Calculated properties

When double perovskite Sr₂ScTaO₆ (space group P2₁/c) is calculated with r2SCAN, the root-mean-square displacement of tantalum atoms along a at 298 K is 0.053 Å, the rms displacement of Ta along the b axis at 298 K is 0.053 Å, the square root of the c-axis mean-square displacement (MSD) of Ta at 298 K is 0.054 Å, the root-mean-square displacement of oxygen atoms along a at 298 K is 0.086 Å, the rms displacement of O along the b axis at 298 K is 0.092 Å and the square root of the c-axis mean-square displacement (MSD) of O at 298 K is 0.088 Å.